DFT results

| compound | space group | case | theory | result |
|---|---|---|---|---|
| Mg1 Sn8 | I4/mmm | - | PET-OMat-S (machine-learned potential) | lowest optical phonon frequency at Γ (imaginary shown as negative) -27.72 cm^-1 |
| Cd1 Se1 Te4 Zn4 | Imm2 | selenium vacancy, at the allowed chemical potentials that minimize its formation energy | r2SCAN+rVV10 with HSE06 band edges | defect formation energy with E_F halfway between the VBM and CBM 1.45 eV |